{"formula": "Zr₀.₈₅₇W₀.₁₄₃S₂", "sg": "P3̄m1", "case": "randomly mixed alloy", "xc": "HSE06", "calculated band gap [eV]": 0.72}
{"formula": "tetragonal AgCoI₄", "sg": "I4̄", "xc": "HSE06", "sizes of the largest moments within atomic spheres (Co) [μB]": 2.54}
{"formula": "SrHgBr4", "sg": "I41/a", "xc": "r2SCAN+rVV10", "formation energy [eV/atom]": -1.46}
{"formula": "TaO₂ (100) (P4₂/mnm) on a Ni₂Si (001) (Pnma) substrate", "xc": "r2SCAN+rVV10", "work of separation [J/m²]": 1.77, "shortest distance across [Å]": 1.92, "contact potential [eV]": 0.10}
{"formula": "triclinic Pb₂B₂O₅", "sg": "P1", "xc": "r²SCAN", "strongest Raman line [cm-1]": 108, "strongest Raman line percent of area": 9, "strongest Raman line efficiency [×10⁻⁹ per cm per sr]": 94, "total Raman efficiency [×10⁻⁹ per cm per sr]": 1100, "mean electronic permittivity": 4.17}
{"formula": "cubic dititanium carbide(100) surface", "xc": "r²SCAN", "surface energy [J/m2]": 2.06}
{"formula": "In2Sn3S7", "sg": "P21/m", "xc": "r2SCAN+rVV10", "density [g/cm³]": 4.96, "energy above competing phases [meV/atom]": 31, "cohesive energy [eV/atom]": 3.70}
{"formula": "Ba9La2Ti12O36", "sg": "P3m1", "xc": "r2SCAN, of the electrons alone, at long wavelengths", "refractive index": 2.335, "birefringence": 0.067}
{"formula": "hexagonal Co₃Pd₄Ni", "sg": "P6̄m2", "xc": "HSE06", "formation energy [eV/atom]": -0.16}
{"formula": "orthorhombic SiSSe", "sg": "Ima2", "case": "at 4 GPa", "xc": "rVV10", "lowest optical phonon at the zone centre (negative if imaginary) [cm⁻¹]": 102.7}
{"formula": "monoclinic V₂OCl₄", "sg": "C2/m", "xc": "r2SCAN+U+rVV10", "magnetic moment [μB/atom]": 0.00}
{"formula": "monoclinic In₂AlAsSe₃", "sg": "Cm", "xc": "r2SCAN+rVV10", "mean phonon frequency (In) [cm-1]": 123, "mean phonon frequency (Al) [cm-1]": 307, "mean phonon frequency (As) [cm-1]": 175, "mean phonon frequency (Se) [cm-1]": 140}